First-principles data

Formula & Symmetry & Method & Mean Bader charge (Ta) [e] & Mean Bader charge (Nb) [e] & Mean Bader charge (Ru) [e] \\
\hline
TaNb5Ru6 & Immm & r2SCAN meta-GGA & 1.29 & 1.09 & -1.12 \\